Computed values

According to r2SCAN with HSE06 band edges, Cr at the Mg position in CaTi2O4-type magnesium aluminate has a (2+/1+) defect level above the top of the valence band of 1.13 eV, a (2+/1+) defect level below the bottom of the conduction band of 5.99 eV, a (1+/0) defect level above the top of the valence band of 3.85 eV and a (1+/0) defect level below the bottom of the conduction band of 3.27 eV.

According to r2SCAN+rVV10, SnIrO4 [Cmmm] has a largest local moment of 0.42 μ_B, a J_s of 0.00 T, an abs(P(E_F)) of 0.00 % and a ferromagnetic stabilization energy relative to the lowest competing magnetic order of -7 meV per magnetic atom.

At the HSE level, Al1 Ga2 O6 Pd3 [C2/m] shows an enthalpy of formation of -1.62 eV/atom.

According to HSE, wurtzite-derived zinc titanium nitride has a calculated direct gap E_g^dir of 3.97 eV.